First-principles data

r²SCAN gives Nb2OsK3O9 (space group P6_3/mmc) a conventional cell volume (Z = 4) of 771.0 Å³.

GFN1-xTB (tight binding) predicts that Sn6C (space group P-31c) has a conventional cell volume of 247.2 Å³, a number of atoms in the cell of 14 and a volume per atom of 17.66 Å³.

SevenNet-0 (machine-learned potential) gives AlZn7Ca2 (space group P-4m2) a conventional cell volume of 192.4 Å³ and a number of formula units Z of 1.

EAM (force field) predicts that NiPd2Co (space group P-6m2) has a conventional cell volume of 52.92 Å³ and a number of atoms in the cell of 4.

PBEsol gives HfZrV4N6 (space group C2/m) a conventional cell volume of 231.4 Å³ and a number of atoms in the cell of 24.

r2SCAN+U predicts that VO (space group Amm2) has a conventional cell volume of 321.6 Å³ and a number of formula units Z of 16.

optB86b-vdW gives InCuPt2 (space group Cmmm) a conventional cell volume of 125.3 Å³ and a number of formula units Z of 2.

PBEsol gives AgGaSe2 (space group Fdd2) a conventional cell volume (32 atoms) of 777.4 Å³.

PBEsol gives VTi2ZrC4 (space group C2/m) a conventional cell volume (Z = 2) of 165.0 Å³.

rigid-ion Morse (force field) gives Zn3MgGe2O8 (space group R-3m) a conventional cell volume (hexagonal axes) of 425.2 Å³ and a number of atoms in the cell of 42.

GFN1-xTB (tight binding) gives Mo2S3Se (space group P3m1) (remark: doubtful: it relaxed to a cell whose proportions differ from the given one's by over 8%) a conventional cell volume of 110.7 Å³ and a number of formula units Z of 1.

PBEsol predicts that V4GaSi (space group P4/mmm) has a conventional cell volume of 78.31 Å³ and a number of formula units Z of 1.

WC predicts that CaCl2 (space group P42/mnm) has a conventional cell volume of 167.3 Å³, a number of atoms in the cell of 6 and a volume per atom of 27.89 Å³.

PBEsol gives cuprite-type Ag2O a conventional cell volume of 104.5 Å³ and a number of formula units Z of 2.

PBEsol gives Mg6SeSTe4 (space group Cm) (remark: doubtful: it relaxed to a cell whose proportions differ from the given one's by over 8%) a conventional cell volume of 720.4 Å³, a number of atoms in the cell of 24 and a volume per atom of 30.02 Å³.

SevenNet-l3i5 (machine-learned potential) predicts that InPdHfLi (space group F-43m) has a conventional cell volume (16 atoms) of 277.1 Å³.